Calculated properties

crystal; space group; theory; remark; result
CuTaF6; I4/m, tetragonal; DFT (r2SCAN); "has imaginary modes; without LO-TO splitting"; highest phonon wavenumber at q = 0 (without LO–TO splitting) 659 cm⁻¹
Nb3B2 (110) on a hexagonal C (0001) substrate; -; r2SCAN+rVV10; -; "work of interfacial separation 1.53 J/m^2; smallest cross-interface atomic separation 2.30 angstrom; ΔΦ (Nb3B2 relative to C) 0.47 eV"